Formula & Symmetry & Functional & Result \\
\hline
Ba$_3$La$_2$UAs$_6$ & C2/m & r²SCAN+rVV10 & ⟨V$_{Bader}$⟩(Ba) 28.8 Å3; ⟨V$_{Bader}$⟩(La) 23.4 Å3; ⟨V$_{Bader}$⟩(U) 20.9 Å3; ⟨V$_{Bader}$⟩(As) 37.0 Å3 \\
La$_2$Ir$_2$Ge$_2$C & C2/m & r2SCAN & ⟨V$_{Bader}$⟩(La) 21.7 Å3; ⟨V$_{Bader}$⟩(Ir) 21.5 Å3; ⟨V$_{Bader}$⟩(Ge) 20.2 Å3; ⟨V$_{Bader}$⟩(C) 11.6 Å3 \\
LiRaCuF$_6$ & P312 & r2SCAN & ⟨V$_{Bader}$⟩(Li) 3.0 Å3; ⟨V$_{Bader}$⟩(Ra) 29.9 Å3; ⟨V$_{Bader}$⟩(Cu) 7.1 Å3; ⟨V$_{Bader}$⟩(F) 15.5 Å3 \\
TiCoGe & P$\bar{6}$2m & r2SCAN & ⟨V$_{Bader}$⟩(Ti) 10.1 Å3; ⟨V$_{Bader}$⟩(Co) 13.4 Å3; ⟨V$_{Bader}$⟩(Ge) 17.5 Å3 \\
SrLaVO$_4$ & Cc & r²SCAN+U & ⟨V$_{Bader}$⟩(Sr) 16.0 Å3; ⟨V$_{Bader}$⟩(La) 18.5 Å3; ⟨V$_{Bader}$⟩(V) 7.5 Å3; ⟨V$_{Bader}$⟩(O) 13.3 Å3 \\
Rb$_2$LiPuCl$_6$ & Fm$\bar{3}$m & r²SCAN+U & ⟨V$_{Bader}$⟩(Rb) 30.6 Å3; ⟨V$_{Bader}$⟩(Li) 3.6 Å3; ⟨V$_{Bader}$⟩(Pu) 19.8 Å3; ⟨V$_{Bader}$⟩(Cl) 34.1 Å3 \\
GeAs$_4$Te$_7$ & P$\bar{3}$m1 & r²SCAN+rVV10 & ⟨V$_{Bader}$⟩(Ge) 19.3 Å3; ⟨V$_{Bader}$⟩(As) 20.7 Å3; ⟨V$_{Bader}$⟩(Te) 33.1 Å3 \\
GaGeSb & R$\bar{3}$m & r²SCAN+rVV10 & ⟨V$_{Bader}$⟩(Ga) 20.6 Å3; ⟨V$_{Bader}$⟩(Ge) 24.9 Å3; ⟨V$_{Bader}$⟩(Sb) 34.2 Å3 \\
Ba$_{13}$Sn$_8$Si$_6$As$_{22}$ & I$\bar{4}$2m & r²SCAN+rVV10 & ⟨V$_{Bader}$⟩(Ba) 28.6 Å3; ⟨V$_{Bader}$⟩(Sn) 30.9 Å3; ⟨V$_{Bader}$⟩(Si) 12.7 Å3; ⟨V$_{Bader}$⟩(As) 33.3 Å3 \\
Na$_3$Bi$_2$Cl$_9$ & P321 & r²SCAN+rVV10 & ⟨V$_{Bader}$⟩(Na) 10.8 Å3; ⟨V$_{Bader}$⟩(Bi) 20.3 Å3; ⟨V$_{Bader}$⟩(Cl) 37.0 Å3 \\
Ba$_3$MgPtO$_6$ & R$\bar{3}$c & r2SCAN & ⟨V$_{Bader}$⟩(Ba) 22.6 Å3; ⟨V$_{Bader}$⟩(Mg) 5.2 Å3; ⟨V$_{Bader}$⟩(Pt) 12.3 Å3; ⟨V$_{Bader}$⟩(O) 14.0 Å3 \\
TlCu$_4$F$_7$ & Immm & r²SCAN+U & ⟨V$_{Bader}$⟩(Tl) 27.9 Å3; ⟨V$_{Bader}$⟩(Cu) 10.2 Å3; ⟨V$_{Bader}$⟩(F) 12.9 Å3 \\